DFT results

Task: estimate the r2SCAN meta-GGA result for Na3Tl3FeO8 (C2/m).
Answer: net moment 0.00 μB per atom

Task: estimate the r2SCAN+U result for CsMnGaF6 (Imma).
Answer: net moment 0.00 μB per atom

Task: estimate the MS1 result for GdKS2 (R-3m).
Answer: net moment 1.75 μB per atom

Task: estimate the DFT (PBEsol) result for EuCuSeF (P4/nmm).
Answer: net moment 1.75 μB per atom